DFT results

MnPd₇ (110) (Cmmm, no. 65), terminated by a half-occupied layer of Pd, with Pd, Pd, Pd and Mn beneath by r2SCAN -> sphere-integrated magnetic moment of the topmost palladium atoms 0.23 μ_B, sphere-integrated magnetic moment of the topmost manganese atoms 4.16 μ_B
GdRh₃B₂ (11-21) (P6/mmm, no. 191), terminated by a half-occupied layer of Rh, with GdRh₂B₂ beneath by r2SCAN -> sphere-integrated magnetic moment of the topmost gadolinium atoms 7.07 μ_B